Q: What does DFT (PBEsol) give for RbMg₄P₂Sb (P4/mmm, tetragonal)?
A: The volume of the unit cell (Z = 1) is 211.1 Å³.

Task: estimate the PBE+U result for Gd₃In₄Si (I4/mcm, tetragonal).
Answer: volume of the unit cell 819.5 Å³ and number of formula units Z 4

Q: What does PET-MAD-S 1.6+D3(BJ) (machine-learned potential) give for MgCd3S2Te2 (Cm)?
A: The volume of the unit cell is 458.9 Å³ and the number of atoms in the cell is 16.

Q: What does SOGGA give for calcium pyroantimonate (Ca₂Sb₂O₇) (C2/m, monoclinic)?
A: The volume of the unit cell is 355.1 Å³ and the number of atoms in the cell is 22.

Task: estimate the r2SCAN meta-GGA result for La₂Pt₃AgAs₄ (P4̄m2, tetragonal).
Answer: volume of the unit cell (10 atoms) 202.0 Å³

Task: estimate the r2SCAN+rVV10 result for KInS (Cmcm, orthorhombic).
Answer: volume of the unit cell 347.7 Å³, number of formula units Z 4 and volume per atom 28.97 Å³

Q: What does DFT (PBEsol) give for NiNbGe₂ (P4/nmm, tetragonal)?
A: The volume of the unit cell is 116.5 Å³ and the number of atoms in the cell is 8.

Task: estimate the r2SCAN meta-GGA result for TiIrNi₂Ge₂ (P4mm, tetragonal).
Answer: volume of the unit cell 81.09 Å³ and number of formula units Z 1

Q: What does DFT-LDA give for AgAuSn₂ (P4/mmm, tetragonal)?
A: The volume of the unit cell (4 atoms) is 81.93 Å³.

Task: estimate the r2SCAN+rVV10 result for AuAmBr6 (C2/m).
Answer: volume of the unit cell (16 atoms) 512.5 Å³

Task: estimate the SCAN result for osmium tetraoxide (OsO₄) (C2/c, monoclinic).
Answer: volume of the unit cell 314.8 Å³ and number of formula units Z 4

Q: What does DFT (PBEsol) give for tetragonal BaNi₂As₂?
A: The volume of the unit cell is 193.2 Å³, the number of formula units Z is 2 and the volume per atom is 19.32 Å³.